## Na2AgGdBr6 in C2, 155Gd Mössbauer spectrum
r²SCAN+rVV10 results
isomer shift against a source in SmPd3 (Gd): 0.52 mm/s
quadrupole coupling (Gd): -0.32 mm/s
field gradient Vzz (Gd): -0.72 ×10²¹ V/m²
field gradient's asymmetry (Gd): 0.34

## Fr2LiGdAt6 in Fm-3m, 155Gd Mössbauer spectrum
r²SCAN+rVV10 results
isomer shift against a source in SmPd3 (Gd): 0.54 mm/s
quadrupole coupling (Gd): 0.00 mm/s

## GdAg3Br6 in C2, 155Gd Mössbauer spectrum
r²SCAN+rVV10 results
isomer shift against a source in SmPd3 (Gd): 0.52 mm/s
quadrupole coupling (Gd): 0.75 mm/s
field gradient Vzz (Gd): 1.70 ×10²¹ V/m²
field gradient's asymmetry (Gd): 0.36

## KGdPo2 in R-3m, 155Gd Mössbauer spectrum
r²SCAN+rVV10 results
isomer shift against a source in SmPd3 (Gd): 0.54 mm/s
quadrupole coupling (Gd): -0.02 mm/s
field gradient Vzz (Gd): -0.044 ×10²¹ V/m²
field gradient's asymmetry (Gd): 0.61